## Na5PbO5 (space group C2/m, No. 12)
r2SCAN meta-GGA results
ρλ product along the least favorable axis: 159 ×10⁻¹⁶ Ω m²
transport spin polarisation: -100 %